Calculations on ZrMn2O6 in P-31m with MACE-MPA-0 (machine-learned potential) (remark: not the ground state) yield a unit cell volume (Z = 1) of 98.38 Å³. With DFT-PBEsol, we obtain for Y6AlGaSe4 in C2/m a cell volume V of 572.1 Å³, a number of formula units Z of 2 and a volume per atom of 23.84 Å³.